CrMoFe (space group Cmmm) by DFT-PBEsol (remark: another spin order may be lower) → net magnetic moment per formula unit 1.97 μB
CaFeO2 (space group P4/mmm) by TPSS (remark: other calculations of this phase find no net moment) → net magnetic moment per formula unit 3.07 μB
Al3O6V (space group Cm) by DFT-PBEsol (remark: another spin order may be lower) → net magnetic moment per formula unit 2.0 μB
N2Ti3 (space group R-3c) by DFT-r2SCAN → net magnetic moment per formula unit 0.00 μB
Rb2LiYI6 (space group Fm-3m) by DFT-r2SCAN → net magnetic moment per formula unit 0.00 μB
BrGe16MoSi31Sn15 (space group P1) by DFT-r2SCAN → net magnetic moment per formula unit 0.00 μB
AuGdZn2 (space group Cmcm) by DFT-PBEsol → net magnetic moment per formula unit 7.2 μB
FeBi2 (space group Pnnm) by DFT-HSE06 (remark: doubtful: the cell isn't fully relaxed) → net magnetic moment per formula unit 2.61 μB
Se3Si2Te4Zr2 (space group P-1) by r2SCAN+rVV10 → net magnetic moment per formula unit 0.00 μB
Ga2S7V4 (space group R3m) by DFT-r2SCAN → net magnetic moment per formula unit 0.00 μB
Bi2LiNa (space group P4/mmm) by DFT-r2SCAN → net magnetic moment per formula unit 0.00 μB
C2GeMn4Sc2Si (space group Amm2) by r2SCAN+rVV10 (remark: another spin order may be lower) → net magnetic moment per formula unit 6.94 μB
L10 MnNi (space group P4/mmm) by r2SCAN+rVV10 (remark: other calculations of this phase find no net moment) → net magnetic moment per formula unit 4.78 μB
HfTe6VZr (space group P3m1) by DFT-PBEsol (remark: another spin order may be lower) → net magnetic moment per formula unit 1.26 μB
MnPdS3Se (space group Cm) by SCAN+rVV10 (remark: another spin order may be lower) → net magnetic moment per formula unit 2.96 μB
Mn3Pb (space group P6_3/mmc) by DFT-HSE06 (remark: another spin order may be lower) → net magnetic moment per formula unit 12.97 μB